First-principles data

Calculations on monoclinic CeNa$_2$Sb$_2$Se$_6$ (C2/m, no. 12) with r2SCAN+rVV10 yield a C44 of 17.1 GPa, a C55 of 16.2 GPa, a C66 of 23.1 GPa, a C15 of -5.2 GPa, a C25 of 7.4 GPa and a C35 of 1.6 GPa.
Calculations on orthorhombic B$_4$HfTa$_3$ (Pmm2, no. 25) with r2SCAN meta-GGA yield a ρλ along the worst axis of 28.7 ×10⁻¹⁶ Ω m².
With r2SCAN+rVV10, we obtain for Ca3Se2S (Immm) (at 600 K) an a-axis phonon thermal conductivity κ$_{ph}$ of 5.3 W/(m K), a b-direction phonon thermal conductivity k$_{ph}$ of 6.1 W/(m K) and a lattice thermal conductivity along the c axis of 4.7 W/(m K).
Calculations on monoclinic C$_{16}$H$_{12}$CdCl$_2$N$_4$O$_2$ (C2/c, no. 15) with r2SCAN+rVV10 yield an average volume of cadmium atoms by Bader partitioning of 15.3 Å3, an average volume of carbon atoms by Bader partitioning of 9.4 Å3, an average volume of oxygen atoms by Bader partitioning of 19.1 Å3, an average volume of nitrogen atoms by Bader partitioning of 14.2 Å3, an average volume of hydrogen atoms by Bader partitioning of 5.6 Å3 and an average volume of chlorine atoms by Bader partitioning of 29.4 Å3.
With r2SCAN meta-GGA, we obtain for tetragonal In$_5$La$_4$Sr (P4/mmm, no. 123) a perceptual lightness L* of 83, a CIELAB a* of -3, a yellowness (b*) of 2 and a C*$_{ab}$ of 4.
Calculations on a neutral Vac$_{\mathrm{Ge}}$ center in tetragonal Ag$_2$GeMgO$_4$ (I-4, no. 82) with r2SCAN meta-GGA yield a net magnetic moment of the vacancy supercell relative to the pristine supercell of 2 μB.
Calculations on monoclinic Ag$_2$Te$_3$Zr (C2/m, no. 12) with r2SCAN+rVV10 yield a volume of 27.8 Å^3/atom.
Calculations on a neutral B vacancy (site 2 of 2) in YbAl3B4O12 (R32) (40-atom cell) with HSE06 hybrid DFT (remark: 4f levels left out; 4f moments left out) yield a calculated largest gap near E$_F$ of 3.800 eV, a calculated E$_{LUMO}$ − E$_{HOMO}$ of 2.336 eV, a total magnetization of the cell of 3 μB and a largest local spin magnetic moment μ$_{spin}$ of 0.800 μB.
Calculations on C3H7N3O4S (P21/c) with r2SCAN meta-GGA yield a r²SCAN energy gap without spin-orbit interaction of 5.24 eV.
With HSE06 hybrid DFT, we obtain for monoclinic Ba$_4$CaO$_{12}$U$_3$ (C2/m, no. 12) a size of the largest magnetic moment inside any uranium atomic sphere of 1.58 μB.
With r2SCAN meta-GGA, we obtain for orthorhombic Ca$_6$PtZn$_5$ (Cmmm, no. 65) a volume of 23.6 Å^3/atom.
With r2SCAN+rVV10, we obtain for C16H8F4N2S2 (P21/c) an electron band mass of 4.90 m₀.